First-principles data

Compound & Space group & System & Theory & Result \\
\hline
ordered BeGeP$_{0.5}$Sb$_{0.5}$As & #5 & - & N12-SX & calculated VBM–CBM gap 1.03 eV \\
ZrTeSe & #1 & P1-ordered, unlike-pair fraction 58% & GGA-PBEsol & calculated VBM–CBM gap 0.00 eV \\
Y2ScSbO7 & Imma & at 300 K & r²SCAN & 50% thermal conductivity accumulation frequency 58 cm⁻¹; 90% thermal conductivity accumulation frequency 353 cm⁻¹ \\
Sc$_{3}$GaO & #221 & - & r²SCAN & d$_{NN}$(Sc–O) 2.17 angstrom; d$_{NN}$(Sc–Ga) 3.07 angstrom \\